Computed values

[r2SCAN meta-GGA] ordered In0.5Ga0.5Sb (space group P4/mmm, No. 123): volume of the unit cell (4 atoms) = 104.4 Å³
[r²SCAN+rVV10] CuHfTaTe5 (space group P21/m, No. 11): volume of the unit cell (16 atoms) = 419.8 Å³
[r²SCAN+D3(BJ)] ordered InSe0.25S1.75 (space group Cm, No. 8): volume of the unit cell = 554.2 Å³, number of atoms in the cell = 24
[DFT (PBEsol)] Na2SrGeS4 (space group R3c, No. 161): volume of the unit cell (hexagonal axes, Z = 18) = 3298 Å³
[PET-OMat-S (machine-learned potential)] YNbN2 (space group P63/mmc): volume of the unit cell = 98.61 Å³, number of atoms in the cell = 8
[r2SCAN meta-GGA] Ru6Al5Si (space group Cmmm, No. 65): volume of the unit cell (Z = 2) = 313.4 Å³, volume per atom = 13.06 Å³
[DFT (PBEsol)] Lu2S2Te (space group Immm, No. 71): volume of the unit cell (10 atoms) = 271.8 Å³
[r²SCAN0] MgHg2ZnTe4 (space group Pmm2, No. 25): volume of the unit cell = 261.5 Å³, number of formula units Z = 1